| formula | symmetry | theory | result |
|---|---|---|---|
| La$_{2}$MnRh$_{4}$As$_{3}$ | P$\bar{4}$m2, no. 115 | r²SCAN | unit cell volume (Z = 1) 184.3 Å³; volume per atom 18.43 Å³ |
| NbMoWReSe8 | Pmm2 | GFN1-xTB (tight binding) | unit cell volume 220.4 Å³; number of formula units Z 1; volume per atom 18.37 Å³ |
| Pd$_{6}$AuSb$_{2}$ | C2/m, no. 12 | GGA-PBEsol | unit cell volume (18 atoms) 290.7 Å³ |
| Zn$_{2}$(NH$_{2}$)F$_{3}$ | Amm2, no. 38 | r²SCAN | unit cell volume (16 atoms) 173.1 Å³; volume per atom 10.82 Å³ |